Simulation summary

When the (100) orthorhombic AgGaS2 surface (S termination above Ag) is calculated with r2SCAN, the outer atoms move out from slab middle (S) is 0.28 Å.
We ran r2SCAN on the (001) B-Nb2O5 surface (O termination above O) and found that its outer atoms move out from slab middle (O) is 0.10 Å.
When the (100) NH4CoPO4·H2O surface [Pmn2_1, No. 31] (O termination above 2 H) is calculated with r²SCAN+U+rVV10, the outer atoms move out from slab middle (O) is -0.15 Å.
When the (100) Ba3LaO9Pt2 surface [C2/c, No. 15] (2 O termination above O) is calculated with r2SCAN, the outer atoms move out from slab middle (O) is -0.38 Å.
When the (01-12) Ag2Al7Ca2La surface [R-3m, No. 166] (AgAl2 termination above Ca) is calculated with r2SCAN, the outer atoms move out from slab middle (Ag) is -0.04 Å and the outer atoms move out from slab middle (Al) is -0.12 Å.
We ran r2SCAN on the (10-11) MAX-phase CGaV2 surface (a half-occupied layer of C termination above Ga) and found that its outer atoms move out from slab middle (C) is -0.17 Å.
When the (100) AlInMnTe4 surface [I-4, No. 82] (a half-occupied layer of Te termination above MnInAl) is calculated with r²SCAN+rVV10, the outer atoms move out from slab middle (Te) is 0.15 Å.
We ran r2SCAN on the (001) surface of KHoW2O8 [C2/c] (ending in O over O and O) and found that its outer atoms move out from slab middle (O) is 0.29 Å.
We ran r²SCAN+U on the (100) CsCoCl3·2H2O surface [Pcca, No. 54] (a half-occupied layer of CsCl termination above H) and found that its outer atoms move out from slab middle (Cs) is -0.25 Å and its outer atoms move out from slab middle (Cl) is -0.09 Å.
We ran r2SCAN on the (100) CMo2 surface [Pnnm, No. 58] (a half-occupied layer of C termination above 2 Mo) and found that its outer atoms move out from slab middle (C) is -0.30 Å.
When the (10-11) Bi2In2Te5 surface [P-3m1, No. 164] (a half-occupied layer of Te termination above Te and Te) is calculated with r²SCAN+rVV10, the outer atoms move out from slab middle (Te) is 0.13 Å.
When the (110) surface of Ir2MnGa [Fm-3m] (ending in Ir2MnGa over Ir2MnGa) is calculated with r2SCAN, the outer atoms move out from slab middle (Ga) is 0.12 Å, the outer atoms move out from slab middle (Ir) is -0.14 Å and the outer atoms move out from slab middle (Mn) is 0.14 Å.
We ran r2SCAN on the (110) surface of PtIn2 [Fm-3m] (ending in half a plane of PtIn2 over PtIn2) and found that its outer atoms move out from slab middle (Pt) is -0.20 Å and its outer atoms move out from slab middle (In) is -0.07 Å.
We ran r2SCAN on the (010) Ba3BiIrO9Ru surface [Cc, No. 9] (a half-occupied layer of Ba2Bi2O2 termination above 4 O) and found that its outer atoms move out from slab middle (O) is -0.10 Å, its outer atoms move out from slab middle (Bi) is -0.09 Å and its outer atoms move out from slab middle (Ba) is -0.33 Å.
When the (10-11) MgNi6Si6 surface [P6/mmm, No. 191] (a half-occupied layer of Mg termination above Si) is calculated with r2SCAN, the outer atoms move out from slab middle (Mg) is -0.01 Å.
When the (001) surface of PrNi2In [Pmma] (ending in In over Pr) is calculated with r2SCAN, the outer atoms move out from slab middle (In) is -0.06 Å.